First-principles data

## NaPtF5 (C2/c)
r2SCAN results
principal component of the electric field gradient at the sodium site: -0.77 ×10²¹ V/m²
quadrupole asymmetry parameter for sodium: 0.28
absolute value of the nuclear quadrupole coupling constant of sodium: 1.94 MHz
Na NQR frequency ν_NQR (highest line): 0.982 MHz

## FeCo5Zn2B2 (P4/mbm)
r2SCAN results
principal component of the electric field gradient at the iron site: -2.52 ×10²¹ V/m²
quadrupole asymmetry parameter for iron: 0.92
principal component of the electric field gradient at the zinc site: -0.88 ×10²¹ V/m²
quadrupole asymmetry parameter for zinc: 0.59
absolute value of the nuclear quadrupole coupling constant of zinc: 2.58 MHz
Zn NQR frequency ν_NQR (highest line): 0.732 MHz

## Rb2MnO4 (Pnma)
r²SCAN+U results
principal component of the electric field gradient at the manganese site: 9.85 ×10²¹ V/m²
quadrupole asymmetry parameter for manganese: 0.02
absolute value of the nuclear quadrupole coupling constant of manganese: 78.6 MHz
Mn NQR frequency ν_NQR (highest line): 23.6 MHz

## Ni2Pt6Sn (C2/m)
r2SCAN results
principal component of the electric field gradient at the nickel site: 2.62 ×10²¹ V/m²
quadrupole asymmetry parameter for nickel: 0.60
absolute value of the nuclear quadrupole coupling constant of nickel: 10.3 MHz
Ni NQR frequency ν_NQR (highest line): 5.43 MHz
principal component of the electric field gradient at the tin site: -8.57 ×10²¹ V/m²
quadrupole asymmetry parameter for tin: 0.11

## CoPt6Ga (P4/mmm)
r2SCAN results
principal component of the electric field gradient at the cobalt site: -3.92 ×10²¹ V/m²
quadrupole asymmetry parameter for cobalt: 0.00
absolute value of the nuclear quadrupole coupling constant of cobalt: 39.8 MHz
Co NQR frequency ν_NQR (highest line): 8.53 MHz
quadrupole asymmetry parameter for gallium: 0.00

## InV3O9 (C2/c)
r2SCAN results
principal component of the electric field gradient at the indium site: -1.90 ×10²¹ V/m²
quadrupole asymmetry parameter for indium: 0.33
absolute value of the nuclear quadrupole coupling constant of indium: 35.5 MHz
In NQR frequency ν_NQR (highest line): 5.87 MHz

## La3Ni3Si2 (Pnma)
r2SCAN results
principal component of the electric field gradient at the silicon site: -2.26 ×10²¹ V/m²
quadrupole asymmetry parameter for silicon: 0.55

## Rb2U2SnSe6 (C2/m)
r²SCAN+rVV10 results
principal component of the electric field gradient at the rubidium site: -4.01 ×10²¹ V/m²
quadrupole asymmetry parameter for rubidium: 0.42
absolute value of the nuclear quadrupole coupling constant of rubidium: 12.9 MHz
Rb NQR frequency ν_NQR (highest line): 6.65 MHz
principal component of the electric field gradient at the tin site: -2.01 ×10²¹ V/m²
quadrupole asymmetry parameter for tin: 0.34

## Mg3TcN4 (Pmn21)
r2SCAN results
principal component of the electric field gradient at the technetium site: -6.75 ×10²¹ V/m²
quadrupole asymmetry parameter for technetium: 0.36
absolute value of the nuclear quadrupole coupling constant of technetium: 21.1 MHz
Tc NQR frequency ν_NQR (highest line): 3.47 MHz

## RbAg4Cl7 (Immm)
r²SCAN+rVV10 results
principal component of the electric field gradient at the rubidium site: -0.91 ×10²¹ V/m²
quadrupole asymmetry parameter for rubidium: 0.18
absolute value of the nuclear quadrupole coupling constant of rubidium: 2.95 MHz
Rb NQR frequency ν_NQR (highest line): 1.48 MHz

## Sr3Co2O6 (C2/m)
r²SCAN+U results
principal component of the electric field gradient at the cobalt site: 15.6 ×10²¹ V/m²
quadrupole asymmetry parameter for cobalt: 0.01
absolute value of the nuclear quadrupole coupling constant of cobalt: 158 MHz
Co NQR frequency ν_NQR (highest line): 33.9 MHz

## Ca3MnN3 (P63/m)
r2SCAN results
principal component of the electric field gradient at the calcium site: 5.15 ×10²¹ V/m²
quadrupole asymmetry parameter for calcium: 0.27
absolute value of the nuclear quadrupole coupling constant of calcium: 5.08 MHz
Ca NQR frequency ν_NQR (highest line): 1.08 MHz
principal component of the electric field gradient at the manganese site: -2.05 ×10²¹ V/m²
quadrupole asymmetry parameter for manganese: 0.00

## BaAu6Ge2 (P4/mmm)
r2SCAN results
principal component of the electric field gradient at the barium site: -2.60 ×10²¹ V/m²
quadrupole asymmetry parameter for barium: 0.00
absolute value of the nuclear quadrupole coupling constant of barium: 14.8 MHz
Ba NQR frequency ν_NQR (highest line): 7.41 MHz
principal component of the electric field gradient at the germanium site: 7.33 ×10²¹ V/m²
quadrupole asymmetry parameter for germanium: 0.00

## KNaSeO4 (I-4)
r2SCAN results
principal component of the electric field gradient at the potassium site: 1.97 ×10²¹ V/m²
quadrupole asymmetry parameter for potassium: 0.00
absolute value of the nuclear quadrupole coupling constant of potassium: 2.87 MHz
K NQR frequency ν_NQR (highest line): 1.44 MHz
principal component of the electric field gradient at the sodium site: 0.65 ×10²¹ V/m²
quadrupole asymmetry parameter for sodium: 0.00

## C14H14Cl2N2OZn (P-1)
r²SCAN+rVV10 results
principal component of the electric field gradient at the zinc site: 4.46 ×10²¹ V/m²
quadrupole asymmetry parameter for zinc: 0.89
absolute value of the nuclear quadrupole coupling constant of zinc: 13.1 MHz
Zn NQR frequency ν_NQR (highest line): 3.54 MHz
principal component of the electric field gradient at the oxygen site: 16.4 ×10²¹ V/m²
quadrupole asymmetry parameter for oxygen: 0.60

## LaCuAl3 (I4mm)
r2SCAN results
principal component of the electric field gradient at the lanthanum site: 6.11 ×10²¹ V/m²
quadrupole asymmetry parameter for lanthanum: 0.00
absolute value of the nuclear quadrupole coupling constant of lanthanum: 30.4 MHz
La NQR frequency ν_NQR (highest line): 6.52 MHz
principal component of the electric field gradient at the copper site: 0.47 ×10²¹ V/m²
quadrupole asymmetry parameter for copper: 0.00

## LiSnO(AsO4) (C2/c)
r2SCAN results
principal component of the electric field gradient at the lithium site: -0.22 ×10²¹ V/m²
quadrupole asymmetry parameter for lithium: 0.33
absolute value of the nuclear quadrupole coupling constant of lithium: 0.209 MHz
Li NQR frequency ν_NQR (highest line): 0.106 MHz
principal component of the electric field gradient at the tin site: -21.0 ×10²¹ V/m²
quadrupole asymmetry parameter for tin: 0.30

## Zr5Mn4Rh (P4/mmm)
r2SCAN results
principal component of the electric field gradient at the rhodium site: -4.23 ×10²¹ V/m²
quadrupole asymmetry parameter for rhodium: 0.00

## Rb2Pb2Se2S (C2/m)
r²SCAN+rVV10 results
principal component of the electric field gradient at the selenium site: 8.94 ×10²¹ V/m²
quadrupole asymmetry parameter for selenium: 0.03
principal component of the electric field gradient at the sulfur site: 8.50 ×10²¹ V/m²
quadrupole asymmetry parameter for sulfur: 0.48
absolute value of the nuclear quadrupole coupling constant of sulfur: 14.3 MHz
S NQR frequency ν_NQR (highest line): 7.40 MHz

## CaMgTe2 (Pmmn)
r²SCAN+rVV10 results
principal component of the electric field gradient at the calcium site: -0.69 ×10²¹ V/m²
quadrupole asymmetry parameter for calcium: 0.26
absolute value of the nuclear quadrupole coupling constant of calcium: 0.679 MHz
Ca NQR frequency ν_NQR (highest line): 0.145 MHz
principal component of the electric field gradient at the magnesium site: 0.62 ×10²¹ V/m²
quadrupole asymmetry parameter for magnesium: 0.26

## RhAuBi3 (P21/c)
r²SCAN+rVV10 results
principal component of the electric field gradient at the rhodium site: 1.38 ×10²¹ V/m²

## CsAg2TiCl8 (P-1)
r²SCAN+rVV10 results
principal component of the electric field gradient at the cesium site: 5.93 ×10²¹ V/m²
quadrupole asymmetry parameter for cesium: 0.52
absolute value of the nuclear quadrupole coupling constant of cesium: 0.492 MHz
Cs NQR frequency ν_NQR (highest line): 0.103 MHz
principal component of the electric field gradient at the silver site: -2.87 ×10²¹ V/m²
quadrupole asymmetry parameter for silver: 0.96

## Cu2MgO4 (Cmcm)
r2SCAN results
principal component of the electric field gradient at the copper site: -4.59 ×10²¹ V/m²
quadrupole asymmetry parameter for copper: 0.19
absolute value of the nuclear quadrupole coupling constant of copper: 24.4 MHz
Cu NQR frequency ν_NQR (highest line): 12.3 MHz
principal component of the electric field gradient at the magnesium site: 2.36 ×10²¹ V/m²
quadrupole asymmetry parameter for magnesium: 0.39

## K2LaCeS4 (P2/m)
r²SCAN+rVV10 results
principal component of the electric field gradient at the lanthanum site: 5.98 ×10²¹ V/m²
quadrupole asymmetry parameter for lanthanum: 0.07
absolute value of the nuclear quadrupole coupling constant of lanthanum: 29.8 MHz
La NQR frequency ν_NQR (highest line): 6.38 MHz